## Sr3Mg (P4/mmm)
r2SCAN meta-GGA results
cohesive energy: 1.79 eV/atom
density: 2.54 g/cm³